DFT results

Within r2SCAN+rVV10, a film of fergusonite GdNbO4(110) on cubic BAs(110) is found to have a work of separation of 0.87 J/m², a shortest distance across of 1.44 Å and an interface dipole of -1.48 eV. a film of hexagonal Hf5Si3(10-10) on cubic SrTiO3(110) was studied in r2SCAN+rVV10 (remark: this method failed a lab check: work of separation), where its work of separation equals 2.72 J/m². a film of cubic SrPd2(100) on orthorhombic InVO4(011) was studied in r2SCAN+rVV10 (remark: this method failed a lab check: work of separation), where its work of separation equals 2.63 J/m². a film of orthorhombic Cu3Ge(100) on rhombohedral InF3(0001) was studied in r2SCAN+rVV10 (remark: this method failed a lab check: work of separation), where its work of separation equals 0.457 J/m².